First-principles data

* FeSn4 (space group P4/mcc): HSE03 cell volume (10 atoms) 223.7 Å³
* K4NiPtC4 (space group P-3m1): r²SCAN+rVV10 unit cell volume 225.4 Å³, number of atoms in the cell 10, volume per atom 22.54 Å³
* LaLuPt2 (space group Amm2): HISS cell volume 185.8 Å³, number of atoms in the cell 8
* CrSn2 (space group P6_222): DFT-HSE06 (remark: not the ground state) unit-cell volume 208.2 Å³, number of atoms in the cell 9
* B2NSb (space group P-6m2): DFT (LDA) conventional cell volume (Z = 1) 57.78 Å³
* zinc-blende CdSe (space group F-43m): PET-OMat-S (machine-learned potential) unit-cell volume 239.2 Å³, number of atoms in the cell 8, volume per atom 29.90 Å³
* GaAl3AsSb3 (space group Amm2): DFT-PBEsol cell volume 439.9 Å³, number of formula units Z 2
* Ca2Mg2Zn (space group R-3m): DFT-r2SCAN unit cell volume (hexagonal axes, 15 atoms) 403.8 Å³
* CaCu2P (space group I-4m2): DFT (LDA) volume of the unit cell 137.1 Å³, number of atoms in the cell 8
* AgSn5Sb4 (space group I4/mmm): DFT-PBEsol unit cell volume (Z = 2) 543.2 Å³, volume per atom 27.16 Å³
* Pt3Hg3In2 (space group Pm): PET-OMat-S (machine-learned potential) conventional cell volume (8 atoms) 171.3 Å³
* ordered Ga0.5Al0.5P (space group R3m): DFT-PBE volume of the conventional unit cell (hexagonal axes, 12 atoms) 254.5 Å³, volume per atom 21.21 Å³
* Ti3Ru4Al (space group I4/mmm): r²SCAN+D3(BJ)-ATM conventional cell volume (16 atoms) 224.2 Å³
* wurtzite InSb: DFT (LDA) volume of the unit cell 135.9 Å³, number of formula units Z 2
* Ni3Cu4 (space group C2/m): r²SCAN+rVV10 unit-cell volume 155.3 Å³, number of formula units Z 2
* Sc2Zr3CoNi4Sn5 (space group C2): DFT-r2SCAN unit-cell volume (30 atoms) 579.9 Å³
* Hg4Se3S (space group Cm): r²SCAN+D3(BJ) unit cell volume 858.0 Å³, number of formula units Z 4
* Ca4PdAg (space group P4/mcc): DFT-r2SCAN volume of the conventional unit cell (12 atoms) 352.3 Å³, volume per atom 29.36 Å³
* HfZrAu2Al2 (space group Amm2): DFT-HSE06 unit cell volume 221.4 Å³, number of formula units Z 2
* Cs4OCl2 (space group Cmmm): r²SCAN+rVV10 unit cell volume (Z = 2) 615.4 Å³
* LuPo (space group Fm-3m): DFT-PBEsol volume of the unit cell 232.2 Å³, number of atoms in the cell 8, volume per atom 29.02 Å³
* Ba2SnS4 (space group P21/c): DFT-r2SCAN unit cell volume 822.1 Å³, number of formula units Z 4
* Cd3SeTe2 (space group Imm2): bond-order (force field) unit cell volume (Z = 2) 380.6 Å³
* CdCoTe2 (space group R3m): optB88-vdW (remark: not the ground state) volume of the unit cell (hexagonal axes, Z = 3) 353.3 Å³
* Er2RhSi3 (space group P63/mmc): DFT-r2SCAN unit-cell volume 442.8 Å³, number of atoms in the cell 24
* Au3TaSe4 (space group P-42m): PET-OMat-S (machine-learned potential) unit cell volume 206.5 Å³, number of atoms in the cell 8
* Ba2FeCu3Ga10 (space group Cm): PET-OMAD-S (machine-learned potential) unit-cell volume (32 atoms) 582.0 Å³
* Sn2Ag3AuIn2Bi2 (space group P3m1): DFT-PBEsol unit cell volume 276.9 Å³, number of formula units Z 1
* AgLaTiO4 (space group I4mm): SevenNet-l3i5 (machine-learned potential) volume of the conventional unit cell (Z = 2) 187.4 Å³
* La2TiRh4Ge3 (space group P-4m2): DFT-r2SCAN volume of the conventional unit cell 186.7 Å³, number of atoms in the cell 10
* In2(BF4)F (space group C2/m): DFT-r2SCAN unit cell volume 527.0 Å³, number of formula units Z 4
* Ti8V4Pd3Au (space group Cm): PET-OMAD-S (machine-learned potential) unit cell volume 476.1 Å³, number of formula units Z 2